Bi₄Sb₄S₆Te₅Se in Pm, No. 6 / PBE+D3(BJ) / unit cell volume: 559.0 Å³ / number of formula units Z: 1 / volume per atom: 27.95 Å³
beta-molybdenum digermanide in I4/mmm, No. 139 / WC / unit cell volume: 90.79 Å³ / number of formula units Z: 2
Pb3SI3Br in P21/m / PBE / unit cell volume: 606.1 Å³ / number of atoms in the cell: 16
RbNaMgCl4 in P21/m / r2SCAN+rVV10 / unit cell volume (14 atoms): 388.9 Å³ / volume per atom: 27.78 Å³
WC-type molybdenum phosphide / AM05 / unit cell volume (2 atoms): 28.03 Å³ / volume per atom: 14.01 Å³
SrIrF₆ in P1̄, No. 2 / r2SCAN / unit cell volume: 103.1 Å³ / number of formula units Z: 1 / volume per atom: 12.89 Å³
Y₁₀Ge₃Bi₃ in P6̄2m, No. 189 / r2SCAN / unit cell volume: 434.4 Å³ / number of formula units Z: 1
Hf₅In in P4/mmm, No. 123 / r2SCAN / unit cell volume (12 atoms): 262.7 Å³